cubic Ca3AsN
functional: DFT (r2SCAN)
electric field gradient V_zz at Ca: -10.7 ×10²¹ V/m²
asymmetry parameter η of the Ca EFG tensor: 0.00
Ca quadrupolar coupling constant C_Q (absolute value): 10.6 MHz
maximum calcium nuclear quadrupole resonance (NQR) frequency: 2.27 MHz
electric field gradient V_zz at As: 0.00 ×10²¹ V/m²
electric field gradient V_zz at N: 0.00 ×10²¹ V/m²

HfZrS in P3m1
functional: DFT (r2SCAN)
C11: 206 GPa
C12: 87.2 GPa
C13: 101 GPa
C33: 210 GPa
C44: 89.5 GPa
C14: -39.3 GPa

GaPoBr in P21/c, interstitial H
functional: r2SCAN+rVV10 with HSE06 band edges
E_ZPL (electron capture, initial charge 0): 1.38 eV
reorganization energy for electron capture by the q = 0 defect: 0.41 eV
average phonon energy ⟨ħω⟩ for electron trapping at a defect of charge 0: 36 meV
classical ΔE_b for nonradiative electron capture at charge 0: 0.57 eV
free-to-bound emission peak (radiative electron capture, initial q = 0): 0.97 eV
FWHM at room temperature of the luminescence from electron capture by a centre of charge 0: 0.37 eV

Sr2PtCu3 in Pmm2
functional: DFT (r2SCAN)
bulk resistivity times mean free path along the axis where the product is largest: 27.1 ×10⁻¹⁶ Ω m²

CaNi2Zn5 in Immm
functional: DFT (r2SCAN)
CIELAB lightness L*: 83
CIELAB a*: 6
b* (CIELAB color): 1
C* value in CIELAB color space: 6

CdSb in Pbca, at the r2SCAN+rVV10 geometry
functional: B3LYP
computed minimum vertical gap between the valence and conduction bands: 0.99 eV

NiAl in C2/m
functional: DFT (r2SCAN)
Bader volume averaged over Ni sites: 17.8 Å³
Bader volume averaged over Al sites: 6.1 Å³

Co2Pd2Pt in Immm
functional: DFT (r2SCAN)
density of states at the Fermi level: 0.67 per eV per atom